Formula, Symmetry, Theory, Result
FrCdCl3, No. 221, r2SCAN+rVV10, unit cell volume (5 atoms) 144.1 Å³
K5AuI2Br2, No. 8, PET-OMAD-S (machine-learned potential), unit cell volume 769.4 Å³; number of formula units Z 2